Computed values

Crystal, Space group, Theory, Result
Sr6Co5O15, C2, r2SCAN+U, rms vibrational amplitude of Sr in the a direction at 298 K 0.087 Å; b-axis RMS displacement of Sr at 298 K 0.078 Å; Sr c-axis RMS displacement at 298 K 0.083 Å; rms vibrational amplitude of Co in the a direction at 298 K 0.062 Å; b-axis RMS displacement of Co at 298 K 0.064 Å; Co c-axis RMS displacement at 298 K 0.065 Å
Y4Ag3Al, "P4/mmm, no. 123", DFT (r2SCAN), electric field gradient Vzz at Al -1.13 ×10²¹ V/m²; quadrupole asymmetry parameter for aluminum 0.00; Al quadrupolar coupling constant CQ (absolute value) 4.00 MHz; highest pure quadrupole resonance frequency of aluminum 1.20 MHz